Calculated properties

Compound & Space group & Theory & L* (CIELAB colour) & Redness (a*) & b* coordinate in CIELAB colour space & Colour coordinate C* (CIELAB) \\
\hline
Nb$_{2}$Fe$_{3}$Ga & P6$_{3}$/mmc, #194 & r2SCAN & 80 & 0.00 & 0.00 & 0.00 \\
Zr3AgGa3 & C2/m & r2SCAN & 73 & 2 & 4 & 4 \\
Tb$_{5}$Ge$_{3}$C & P6$_{3}$/mcm, #193 & r2SCAN & 73 & -7 & 3 & 7 \\
DyNiIn & P-62m, #189 & r2SCAN & 78 & -4 & 3 & 5 \\
YIr$_{2}$PdB & P4/mmm, #123 & r2SCAN & 77 & -2 & 2 & 3 \\
ZrTaNi2 & Amm2 & r2SCAN & 77 & 0.00 & 0.00 & 0.00 \\
LaScNi$_{4}$Ga$_{2}$ & P-6m2, #187 & r2SCAN & 77 & -2 & 3 & 4 \\
CoNi$_{4}$Cu & P4/mmm, #123 & r2SCAN & 85 & 0.00 & 2 & 2 \\
ordered ZrAsTe$_{0.5}$Se$_{0.5}$ & Imm2, #44 & r2SCAN & 72 & 0.00 & 3 & 3 \\
RhS$_{2}$Br$_{12}$ & R-3m, #166 & r2SCAN+rVV10 & 63 & -3 & -4 & 5 \\
CaRuCu & Imma & r2SCAN & 82 & 0.00 & 1 & 1 \\
SmIr2Ge2 & P4/nmm & r2SCAN & 76 & -2 & 7 & 7 \\
Ti$_{5}$Ru$_{4}$Cu & P4/mmm, #123 & r2SCAN & 80 & 2 & -2 & 3 \\
Zr6NiSn2 & P-62m & r2SCAN & 76 & -1 & 6 & 6 \\
Ti$_{2}$WCu & Fm-3m, #225 & r2SCAN & 81 & 6 & 4 & 7 \\
NbVW$_{2}$ & F-43m, #216 & r2SCAN & 79 & 0.00 & 0.00 & 0.00 \\
SrCu & P63/mmc & r2SCAN+rVV10 & 84 & 1 & 18 & 18 \\
BaSrAuSi3 & Fmmm & r2SCAN & 71 & -3 & 0.00 & 3 \\
La$_{3}$Ni$_{7}$Cu$_{2}$ & R-3m, #166 & r2SCAN & 80 & 2 & 2 & 3 \\
La2Pd5Cu2In & P4/mbm & r2SCAN & 78 & 0.00 & 3 & 3 \\
ScPt$_{6}$Cu & P4/mmm, #123 & r2SCAN & 82 & -5 & -3 & 6 \\
TaNiPdPt & I-4m2, #119 & r2SCAN & 79 & -1 & -1 & 1 \\
La$_{2}$PtO$_{4}$ & I4/mmm, #139 & r2SCAN & 49 & -1 & -2 & 3 \\
Sc$_{8}$Ge$_{3}$PSe$_{4}$ & R-3m, #166 & r2SCAN & 70 & 3 & 5 & 6 \\